Simulation summary

Calculations on electron transport in Mo<sub>2</sub>WTe<sub>2</sub>Se<sub>4</sub> (P3m1) with HSE06+SOC yield a Seebeck coefficient S at room temperature and doping concentration 1e+18 cm⁻³ of -292 μV/K, a Seebeck coefficient S at room temperature and doping concentration 1e+19 cm⁻³ of -113 μV/K, a Seebeck coefficient S at room temperature and doping concentration 1e+20 cm⁻³ of -44 μV/K and a Seebeck coefficient S at room temperature and doping concentration 1e+21 cm⁻³ of -52 μV/K. Calculations on holes in Ta<sub>3</sub>O<sub>7</sub>F (Cmmm) with r2SCAN+SOC yield a Seebeck coefficient S at room temperature and doping concentration 1e+18 cm⁻³ of 693 μV/K, a Seebeck coefficient S at room temperature and doping concentration 1e+19 cm⁻³ of 495 μV/K, a Seebeck coefficient S at room temperature and doping concentration 1e+20 cm⁻³ of 299 μV/K and a Seebeck coefficient S at room temperature and doping concentration 1e+21 cm⁻³ of 114 μV/K. With r2SCAN+SOC, we obtain for electron transport in Ti<sub>3</sub>HfO<sub>8</sub> (P-1) (remark: The electrons are so heavy that they may hop rather than move in bands, which the calculation assumes) a Seebeck coefficient S at room temperature and doping concentration 1e+18 cm⁻³ of -763 μV/K, a Seebeck coefficient S at room temperature and doping concentration 1e+19 cm⁻³ of -564 μV/K, a Seebeck coefficient S at room temperature and doping concentration 1e+20 cm⁻³ of -367 μV/K and a Seebeck coefficient S at room temperature and doping concentration 1e+21 cm⁻³ of -180 μV/K. With r2SCAN+SOC, we obtain for holes in AsSe<sub>2</sub> (C2/m) (remark: The undoped crystal's own electrons and holes change the coefficient by 10 μV/K or more up to 10¹⁹ per cm³ at 900 K, and the second set's often at heavier doping and lower temperature too. Those values hang on the gap, and on giving electrons and holes the same relaxation time. r2SCAN usually makes a gap too narrow. HSE06 gives these bands a gap of 1.08 eV) a Seebeck coefficient S at room temperature and doping concentration 1e+18 cm⁻³ of 582 μV/K, a Seebeck coefficient S at room temperature and doping concentration 1e+19 cm⁻³ of 385 μV/K, a Seebeck coefficient S at room temperature and doping concentration 1e+20 cm⁻³ of 195 μV/K and a Seebeck coefficient S at room temperature and doping concentration 1e+21 cm⁻³ of 57 μV/K. With r2SCAN+SOC, we obtain for electron transport in ScAgF<sub>4</sub> (P2<sub>1</sub>/c) a Seebeck coefficient S at room temperature and doping concentration 1e+18 cm⁻³ of -437 μV/K, a Seebeck coefficient S at room temperature and doping concentration 1e+19 cm⁻³ of -244 μV/K and a Seebeck coefficient S at room temperature and doping concentration 1e+20 cm⁻³ of -86 μV/K. Calculations on holes in ZnGeAsP (Cc) with HSE06+SOC yield a Seebeck coefficient S at room temperature and doping concentration 1e+18 cm⁻³ of 407 μV/K, a Seebeck coefficient S at room temperature and doping concentration 1e+19 cm⁻³ of 235 μV/K, a Seebeck coefficient S at room temperature and doping concentration 1e+20 cm⁻³ of 111 μV/K and a Seebeck coefficient S at room temperature and doping concentration 1e+21 cm⁻³ of 41 μV/K. With r2SCAN+SOC, we obtain for holes in skutterudite IrP<sub>3</sub> (remark: The undoped crystal's own electrons and holes change the coefficient by 10 μV/K or more up to 10¹⁸ per cm³ at 600 K and up to 10¹⁹ at 900 K, and the second set's often at heavier doping and lower temperature too. Those values hang on the gap, and on giving electrons and holes the same relaxation time. r2SCAN usually makes a gap too narrow. HSE06 gives these bands a gap of 0.78 eV) a Seebeck coefficient S at room temperature and doping concentration 1e+18 cm⁻³ of 261 μV/K, a Seebeck coefficient S at room temperature and doping concentration 1e+19 cm⁻³ of 99 μV/K and a Seebeck coefficient S at room temperature and doping concentration 1e+20 cm⁻³ of 27 μV/K. With r2SCAN+SOC, we obtain for electron transport in AlSe (P6<sub>3</sub>/mmc) a Seebeck coefficient S at room temperature and doping concentration 1e+18 cm⁻³ of -520 μV/K, a Seebeck coefficient S at room temperature and doping concentration 1e+19 cm⁻³ of -324 μV/K, a Seebeck coefficient S at room temperature and doping concentration 1e+20 cm⁻³ of -149 μV/K and a Seebeck coefficient S at room temperature and doping concentration 1e+21 cm⁻³ of -42 μV/K. Calculations on electron transport in Na<sub>3</sub>NpO<sub>6</sub>H<sub>2</sub> (Fdd2) with r2SCAN+SOC (remark: The undoped crystal's own electrons and holes change the coefficient by 10 μV/K or more up to 10²⁰ per cm³ at 900 K, and the second set's often at heavier doping and lower temperature too. Those values, of which some even have their sign reversed, hang on the gap, and on giving electrons and holes the same relaxation time. r2SCAN usually makes a gap too narrow. HSE06 gives these bands a gap of 3.14 eV; The electrons are so heavy that they may hop rather than move in bands, which the calculation assumes) yield a Seebeck coefficient S at room temperature and doping concentration 1e+18 cm⁻³ of -814 μV/K, a Seebeck coefficient S at room temperature and doping concentration 1e+19 cm⁻³ of -616 μV/K, a Seebeck coefficient S at room temperature and doping concentration 1e+20 cm⁻³ of -417 μV/K and a Seebeck coefficient S at room temperature and doping concentration 1e+21 cm⁻³ of -212 μV/K. With r2SCAN+SOC, we obtain for electrons in MnAlSi (I4mm) (remark: The undoped crystal's own electrons and holes change the coefficient by 10 μV/K or more up to 10¹⁸ per cm³ at 600 K and up to 10¹⁹ at 900 K, and the second set's often at heavier doping and lower temperature too. Those values hang on the gap, and on giving electrons and holes the same relaxation time. HSE06 gives these bands a gap of 2.00 eV) a Seebeck coefficient S at room temperature and doping concentration 1e+18 cm⁻³ of -697 μV/K, a Seebeck coefficient S at room temperature and doping concentration 1e+19 cm⁻³ of -499 μV/K, a Seebeck coefficient S at room temperature and doping concentration 1e+20 cm⁻³ of -306 μV/K and a Seebeck coefficient S at room temperature and doping concentration 1e+21 cm⁻³ of -135 μV/K. Calculations on electron transport in BiO<sub>2</sub> (C2/c) with HSE06+SOC yield a Seebeck coefficient S at room temperature and doping concentration 1e+18 cm⁻³ of -522 μV/K, a Seebeck coefficient S at room temperature and doping concentration 1e+19 cm⁻³ of -326 μV/K, a Seebeck coefficient S at room temperature and doping concentration 1e+20 cm⁻³ of -146 μV/K and a Seebeck coefficient S at room temperature and doping concentration 1e+21 cm⁻³ of -35 μV/K. With HSE06+SOC, we obtain for holes in Ca<sub>5</sub>P<sub>8</sub> (C2/m) a Seebeck coefficient S at room temperature and doping concentration 1e+18 cm⁻³ of 537 μV/K, a Seebeck coefficient S at room temperature and doping concentration 1e+19 cm⁻³ of 341 μV/K, a Seebeck coefficient S at room temperature and doping concentration 1e+20 cm⁻³ of 160 μV/K and a Seebeck coefficient S at room temperature and doping concentration 1e+21 cm⁻³ of 46 μV/K.